Pb4SnSe2Te3 in C2/m, (010) surface, 8.9 Å film; PBEsol; surface energy 0.3 J/m²
film of cubic PrMg (110) on cubic GaAs (110); r²SCAN+rVV10 with HSE06 band edges (remark: this method failed a lab check: a barrier's change between two metals on one substrate; 4f levels left out); electron barrier 0.55 eV; hole barrier 0.76 eV
ordered HfIn0.5Al0.5 in P4/mmm, No. 123; r2SCAN (remark: metallic, and in good metals electrons carry most of the heat); bulk over shear modulus 1.84; longitudinal sound speed 4.30 km/s; transverse sound speed 2.42 km/s; mean sound speed 2.69 km/s; Debye temperature 295 K; minimum lattice thermal conductivity 0.69 W/(m K)
cubic TmMg (110)/TiO2 (110) [P42/mnm] interface; r²SCAN+rVV10 (remark: this method failed a lab check: work of separation); work of separation 3.01 J/m²
BiMg2SbO6 in R3, No. 146; r2SCAN; theoretical non-polar reference's band gap 3.37 eV
Ag2HgI4 in I-4, electrons; r²SCAN + SOC; Seebeck coefficient at 900 K (doping 1e+18 per cm³) -501 μV/K; Seebeck coefficient at 900 K (doping 1e+19 per cm³) -309 μV/K; Seebeck coefficient at 900 K (doping 1e+20 per cm³) -158 μV/K; Seebeck coefficient at 900 K (doping 1e+21 per cm³) -70 μV/K
Sr2Ir in C2/m; LDA; lowest optical phonon at the zone centre (negative if imaginary) 46.97 cm⁻¹
Mg6Ga2N in Fm-3m, No. 225; LDA; lowest optical phonon at the zone centre (negative if imaginary) 71.40 cm⁻¹